## Ge2SSe3 [P-3m1]
PBE+D3(BJ) results
unit cell volume: 258.6 Å³
number of formula units Z: 2

## Ga4AsSb3 [Cm]
LDA results
unit cell volume: 427.1 Å³
number of formula units Z: 2

## Nb3VCr2Co2 [I4mm]
r2SCAN results
remark: doubtful: a missing or small moment may come from starting with too little spin, or none
unit cell volume: 220.1 Å³
number of atoms in the cell: 16

## BaAg2SnSe4 [I222]
r2SCAN+rVV10 results
unit cell volume: 444.3 Å³
number of atoms in the cell: 16